{"compound": "orthorhombic TaMoAsP", "space_group": "Imm2, no. 44", "system": "+0.75% uniaxial strain along [100]", "method": "PBEsol+DMFT", "electronic heat capacity coefficient γ [mJ/(mol K²)]": 3.648}
{"compound": "cubic Co4Zn9", "space_group": "I-43m, no. 217", "method": "PBEsol, quasi-harmonic to first order, at constant pressure, with the electrons' part, if any", "heat capacity at constant pressure at 300 K by PBEsol [J/(mol K)]": 318}
{"compound": "orthorhombic NbWAl", "space_group": "Imma, no. 74", "method": "PBEsol+DMFT", "electronic heat capacity coefficient γ [mJ/(mol K²)]": 4.809}
{"compound": "V3Rh2Pt", "space_group": "P4/mmm", "method": "r2SCAN meta-GGA", "energy above hull [meV/atom]": 45, "cohesive energy [eV/atom]": 5.57, "states at Fermi level [per eV per atom]": 0.92, "unenhanced Sommerfeld coefficient [mJ/(mol K²)]": 12.96, "density [g/cm³]": 11.19, "formation energy with spin-orbit coupling [eV/atom]": -0.473}
{"compound": "Ca6GaN5", "space_group": "P63/mcm", "method": "r2SCAN meta-GGA", "vibrational entropy (50 K) [J/(mol K)]": 16, "vibrational entropy (100 K) [J/(mol K)]": 66, "vibrational entropy (200 K) [J/(mol K)]": 181, "vibrational entropy (298 K) [J/(mol K)]": 274, "vibrational entropy (600 K) [J/(mol K)]": 462, "vibrational entropy (1000 K) [J/(mol K)]": 611}
{"compound": "cubic ordered Mg0.5Zn0.5Rh", "space_group": "Fm-3m, no. 225", "method": "PBEsol+DMFT", "electronic heat capacity coefficient γ [mJ/(mol K²)]": 2.546}
{"compound": "tetragonal CaRhAuSi2", "space_group": "I-4m2, no. 119", "method": "r2SCAN meta-GGA", "energy above hull [meV/atom]": 100, "cohesive energy [eV/atom]": 4.74, "states at Fermi level [per eV per atom]": 0.57, "unenhanced Sommerfeld coefficient [mJ/(mol K²)]": 6.70, "density [g/cm³]": 7.49, "formation energy with spin-orbit coupling [eV/atom]": -0.700}
{"compound": "HfB2O5", "space_group": "P21/c", "method": "r2SCAN, harmonic, at constant volume", "harmonic heat capacity at 298 K by r2SCAN [J/(mol K)]": 108.8}
{"compound": "monoclinic Mo2P3", "space_group": "C2/m, no. 12", "method": "r2SCAN meta-GGA", "energy above hull [meV/atom]": 81, "cohesive energy [eV/atom]": 4.82, "states at Fermi level [per eV per atom]": 0.30, "unenhanced Sommerfeld coefficient [mJ/(mol K²)]": 3.55, "density [g/cm³]": 6.09}
{"compound": "cubic TiFeCoIn", "space_group": "F-43m, no. 216", "method": "r2SCAN meta-GGA", "lowest optical phonon at the zone centre (negative if imaginary) [cm⁻¹]": 232.0, "mean linear thermal expansion coefficient at 300 K [10⁻⁶/K]": 8.325, "mean Grüneisen parameter at 300 K": 1.663, "heat capacity at constant pressure at 300 K [J/(mol K)]": 92.84, "entropy at 298.15 K [J/(mol K)]": 107.80}
{"compound": "CrIrNi", "space_group": "P21/m", "method": "PBEsol+DMFT", "electronic heat capacity coefficient γ [mJ/(mol K²)]": 7.296}
{"compound": "hexagonal Sr4OI6", "space_group": "P63mc, no. 186", "method": "r2SCAN+rVV10", "vibrational entropy (50 K) [J/(mol K)]": 107, "vibrational entropy (100 K) [J/(mol K)]": 240, "vibrational entropy (200 K) [J/(mol K)]": 407, "vibrational entropy (298 K) [J/(mol K)]": 512, "vibrational entropy (600 K) [J/(mol K)]": 701, "vibrational entropy (1000 K) [J/(mol K)]": 839}
{"compound": "a-Ge48Te52", "method": "r2SCAN+rVV10", "remark": "a learned potential made the glass", "vibrational entropy at 300 K [k_B per atom]": 5.47, "zero-point energy [meV/atom]": 20.9}
{"compound": "monoclinic Ti2VO5", "space_group": "C2/c, no. 15", "method": "r2SCAN+U, quasi-harmonic to first order, at constant pressure, with the electrons' part, if any", "heat capacity at constant pressure at 300 K by r2SCAN+U [J/(mol K)]": 151.2}
{"compound": "tetragonal NiW2O6", "space_group": "P42/mnm, no. 136", "method": "PET-OMat, harmonic, at constant volume, on a structure that the potential relaxed and DFT didn't", "harmonic heat capacity at 298 K by a learned potential [J/(mol K)]": 169.2}
{"compound": "orthorhombic La11Pd4Zn9", "space_group": "Cmmm, no. 65", "method": "r2SCAN meta-GGA", "energy above hull [meV/atom]": 18, "cohesive energy [eV/atom]": 3.54, "states at Fermi level [per eV per atom]": 0.76, "unenhanced Sommerfeld coefficient [mJ/(mol K²)]": 43.0, "density [g/cm³]": 7.04}
{"compound": "orthorhombic Nb3PtC", "space_group": "Cmcm, no. 63", "method": "r2SCAN meta-GGA", "energy above hull [meV/atom]": 49, "cohesive energy [eV/atom]": 7.11, "states at Fermi level [per eV per atom]": 0.72, "unenhanced Sommerfeld coefficient [mJ/(mol K²)]": 8.45, "density [g/cm³]": 10.61, "formation energy with spin-orbit coupling [eV/atom]": -0.592}
{"compound": "monoclinic Co3RuPd2", "space_group": "P21/m, no. 11", "method": "PBEsol, quasi-harmonic to first order, at constant pressure, with the electrons' part, if any", "heat capacity at constant pressure at 300 K by PBEsol [J/(mol K)]": 148.2}
{"compound": "Cu6Sn5 with Zn on 2 of 12 Cu sites", "method": "r2SCAN meta-GGA", "volume change on forming from the elements [%]": -4.74, "heat of formation [eV/atom]": -0.0251, "energy above competing phases [eV/atom]": 0.034}
{"compound": "monoclinic Y5Ru", "space_group": "C2/m, no. 12", "method": "r2SCAN meta-GGA", "energy above hull [meV/atom]": 78, "cohesive energy [eV/atom]": 4.60, "states at Fermi level [per eV per atom]": 0.75, "unenhanced Sommerfeld coefficient [mJ/(mol K²)]": 10.68, "density [g/cm³]": 5.22}
{"compound": "orthorhombic Y6AgIn5", "space_group": "Cmmm, no. 65", "method": "r2SCAN meta-GGA", "energy above hull [meV/atom]": 13, "cohesive energy [eV/atom]": 3.87, "states at Fermi level [per eV per atom]": 0.58, "unenhanced Sommerfeld coefficient [mJ/(mol K²)]": 16.3, "density [g/cm³]": 6.43}
{"compound": "tetragonal Pt2Ni", "space_group": "I41/amd, no. 141", "method": "PBEsol+DMFT", "electronic heat capacity coefficient γ [mJ/(mol K²)]": 25.431}
{"compound": "Cu5Zn8", "method": "r2SCAN meta-GGA", "volume change on forming from the elements [%]": -3.48, "heat of formation [kJ/mol]": -156, "energy above competing phases [kJ/mol]": -52}
{"compound": "trigonal TiGeMoO6", "space_group": "P-31c, no. 163", "method": "r2SCAN+U", "vibrational entropy (50 K) [J/(mol K)]": 5.4, "vibrational entropy (100 K) [J/(mol K)]": 25.2, "vibrational entropy (200 K) [J/(mol K)]": 84.6, "vibrational entropy (298 K) [J/(mol K)]": 142.2, "vibrational entropy (600 K) [J/(mol K)]": 274.5, "vibrational entropy (1000 K) [J/(mol K)]": 383.4}